Within r2SCAN+rVV10, ordered Sn0.5Ge0.5Te (R-3m, no. 166) (remark: has imaginary modes) is found to have a largest imaginary phonon frequency of -72 cm-1.
Within r2SCAN, Rb3NaBe2F8 (P-3m1, no. 164) (remark: has imaginary modes) is found to have a largest imaginary phonon frequency of -22 cm-1, a maximum phonon frequency of 952 cm-1 and a highest longitudinal-optic mode frequency at the Brillouin zone centre of 952 cm-1.
Within r2SCAN, SrAu2Sn2 (P4/nmm, no. 129) (remark: has imaginary modes) is found to have a largest imaginary phonon frequency of -23 cm-1 and a maximum phonon frequency of 171 cm-1.
Within r2SCAN, elpasolite-type (NH4)2NaInF6 (remark: has imaginary modes) is found to have a largest imaginary phonon frequency of -279 cm-1, a maximum phonon frequency of 3500 cm-1 and a highest longitudinal-optic mode frequency at the Brillouin zone centre of 3498 cm-1.
Within r2SCAN, SrSn3O4 (P-62c, no. 190) (remark: has imaginary modes) is found to have a largest imaginary phonon frequency of -97 cm-1 and a maximum phonon frequency of 651 cm-1.
Y2BiF11 (Ibam, no. 72) was studied in r2SCAN (remark: has imaginary modes), where its largest imaginary phonon frequency equals -59 cm-1, its maximum phonon frequency equals 627 cm-1 and its highest longitudinal-optic mode frequency at the Brillouin zone centre equals 624 cm-1.
Within r2SCAN+rVV10, Ba2AlTe4 (P21/m) (remark: has imaginary modes) is found to have a largest imaginary phonon frequency of -106 cm-1 and a maximum phonon frequency of 346 cm-1.
Li3(N2H4)(BH4)3 (P21, no. 4) was studied in r2SCAN (remark: has imaginary modes), where its largest imaginary phonon frequency equals -83 cm-1, its maximum phonon frequency equals 3496 cm-1 and its highest longitudinal-optic mode frequency at the Brillouin zone centre equals 3496 cm-1.
Within r2SCAN+U, CaSnVF6 (P-31c, no. 163) (remark: has imaginary modes) is found to have a largest imaginary phonon frequency of -63 cm-1, a maximum phonon frequency of 474 cm-1 and a highest longitudinal-optic mode frequency at the Brillouin zone centre of 474 cm-1.
Within r2SCAN+U, RbZnMoF6 (Imma, no. 74) (remark: has imaginary modes) is found to have a largest imaginary phonon frequency of -17 cm-1, a maximum phonon frequency of 597 cm-1 and a highest longitudinal-optic mode frequency at the Brillouin zone centre of 567 cm-1.
Within r2SCAN+U, Er2V2O7 (Fd-3m, no. 227) (remark: has imaginary modes) is found to have a largest imaginary phonon frequency of -69 cm-1 and a maximum phonon frequency of 780 cm-1.
Within r2SCAN, Ba3GeO4 (Pmn21, no. 31) (remark: has imaginary modes) is found to have a largest imaginary phonon frequency of -57 cm-1, a maximum phonon frequency of 669 cm-1 and a highest longitudinal-optic mode frequency at the Brillouin zone centre of 661 cm-1.
Within r2SCAN, lanthanum lutetium oxide (LaLuO3) (R-3c, no. 167) (remark: has imaginary modes) is found to have a largest imaginary phonon frequency of -106 cm-1 and a maximum phonon frequency of 663 cm-1.
potassium phosphide (K3P) (P63/mmc, no. 194) was studied in r2SCAN+rVV10 (remark: has imaginary modes), where its largest imaginary phonon frequency equals -21 cm-1, its maximum phonon frequency equals 210 cm-1 and its highest longitudinal-optic mode frequency at the Brillouin zone centre equals 210 cm-1.
Cu2PdF6 (C2/c) was studied in r2SCAN (remark: has imaginary modes), where its largest imaginary phonon frequency equals -28 cm-1, its maximum phonon frequency equals 575 cm-1 and its highest longitudinal-optic mode frequency at the Brillouin zone centre equals 575 cm-1.
Within r2SCAN, Na3B6O10Br (Pnma) (remark: has imaginary modes) is found to have a largest imaginary phonon frequency of -33 cm-1 and a maximum phonon frequency of 1499 cm-1.
SrHfV2O8 (C2/m) was studied in r2SCAN (remark: has imaginary modes), where its largest imaginary phonon frequency equals -34 cm-1, its maximum phonon frequency equals 1003 cm-1 and its highest longitudinal-optic mode frequency at the Brillouin zone centre equals 995 cm-1.
AgGaO(SO4) (C2/c, no. 15) was studied in r2SCAN (remark: has imaginary modes), where its largest imaginary phonon frequency equals -62 cm-1, its maximum phonon frequency equals 1170 cm-1 and its highest longitudinal-optic mode frequency at the Brillouin zone centre equals 1170 cm-1.
BaCaBi4O8 (R3m, no. 160) was studied in r2SCAN (remark: has imaginary modes), where its largest imaginary phonon frequency equals -171 cm-1, its maximum phonon frequency equals 536 cm-1 and its highest longitudinal-optic mode frequency at the Brillouin zone centre equals 536 cm-1.
Within r2SCAN+rVV10, SrSn2O3 (Pcca, no. 54) (remark: has imaginary modes) is found to have a largest imaginary phonon frequency of -11 cm-1, a maximum phonon frequency of 567 cm-1 and a highest longitudinal-optic mode frequency at the Brillouin zone centre of 567 cm-1.
Within r2SCAN, BaCu6As2 (P4/mmm, no. 123) (remark: has imaginary modes) is found to have a largest imaginary phonon frequency of -29 cm-1 and a maximum phonon frequency of 271 cm-1.
NiAs-type beryllium selenide was studied in r2SCAN (remark: has imaginary modes), where its largest imaginary phonon frequency equals -226 cm-1 and its maximum phonon frequency equals 514 cm-1.
Within r2SCAN+U, nickel(II) pyrophosphate (Ni2P2O7) (C2/m, no. 12) (remark: has imaginary modes) is found to have a largest imaginary phonon frequency of -22 cm-1, a maximum phonon frequency of 1253 cm-1 and a highest longitudinal-optic mode frequency at the Brillouin zone centre of 1253 cm-1.
Within r2SCAN+rVV10, Hg3SiS2F6 (P-3m1) (remark: has imaginary modes) is found to have a largest imaginary phonon frequency of -47 cm-1, a maximum phonon frequency of 763 cm-1 and a highest longitudinal-optic mode frequency at the Brillouin zone centre of 763 cm-1.